Calculated properties

When trigonal LiThCuP₂ [P3m1, trigonal] is calculated with r²SCAN, the net magnetic moment is 0.00 μB per formula unit.
When orthorhombic Sc₂GaSi [Amm2, orthorhombic] is calculated with r²SCAN, the net magnetic moment is 0.00 μB per formula unit.
We ran GGA-PBEsol on lacunar spinel V₄AlS₈ [F-43m, cubic] and found that its net magnetic moment is 4.56 μB per formula unit.
When RuCoSi [F-43m] is calculated with DFT-LDA (remark: another spin order may be lower), the net magnetic moment is 1.19 μB per formula unit.
We ran r²SCAN on Na4Al3Ge3O12(NO2) [Cc] and found that its net magnetic moment is 0.00 μB per formula unit.
We ran DFT-LDA on hexagonal Y₂HTe₂ [P-6m2, hexagonal] and found that its net magnetic moment is 0.00 μB per formula unit.
We ran GGA-PBE on tetragonal Gd₂CuO₄ [I4/mmm, tetragonal] (remark: other calculations of this phase find no net moment) and found that its net magnetic moment is 13.91 μB per formula unit.
We ran r²SCAN on Cs3Cd2Tl10 [I4mm] and found that its net magnetic moment is 0.00 μB per formula unit.
When orthorhombic YScGe [Cmcm, orthorhombic] is calculated with r²SCAN, the net magnetic moment is 0.00 μB per formula unit.
We ran r2SCAN+U on triclinic Sr₁₅Cu₈ZnIr₈O₄₈ [P1, triclinic] and found that its net magnetic moment is 0.00 μB per formula unit.
When tetragonal Zn₃Al [I4/mmm, tetragonal] is calculated with r2SCAN+rVV10, the net magnetic moment is 0.00 μB per formula unit.
We ran r2SCAN+rVV10 on tetragonal CdClF [P4/nmm, tetragonal] and found that its net magnetic moment is 0.00 μB per formula unit.
When tetragonal WCo₄ [I4/m, tetragonal] is calculated with GGA-PBEsol (remark: another spin order may be lower), the net magnetic moment is 3.46 μB per formula unit.
We ran GGA-PBE on rhombohedral Zr₃BeC₃ [R3m, rhombohedral] and found that its net magnetic moment is 0.00 μB per formula unit.
We ran r²SCAN on monoclinic CoNiCu₃ [Cm, monoclinic] (remark: another spin order may be lower) and found that its net magnetic moment is 2.09 μB per formula unit.
When cubic double perovskite Cs₂AgInI₆ is calculated with r²SCAN, the net magnetic moment is 0.00 μB per formula unit.
When orthorhombic LuCrB₃C [Pbam, orthorhombic] is calculated with GGA-PBE, the net magnetic moment is 0.00 μB per formula unit.
When monoclinic TlCr₂V₃S₈ [Cm, monoclinic] is calculated with r²SCAN, the net magnetic moment is 4.00 μB per formula unit.
When Sr3Al2Si2 [Immm] is calculated with r²SCAN, the net magnetic moment is 0.00 μB per formula unit.
We ran r2SCAN+U on Mg3MnO4 [Cmmm] and found that its net magnetic moment is 0.00 μB per formula unit.
When cubic CrAu₃ [Pm-3m, cubic] is calculated with vdW-DF2, the net magnetic moment is 4.58 μB per formula unit.
We ran r²SCAN on La4IrIn12 [Im-3m] and found that its net magnetic moment is 0.00 μB per formula unit.
When trigonal NiCo₄Pd [P3m1, trigonal] is calculated with GGA-PBEsol (remark: another spin order may be lower), the net magnetic moment is 7.41 μB per formula unit.
We ran r²SCAN on FeVO4 [Pnc2] and found that its net magnetic moment is 0.00 μB per formula unit.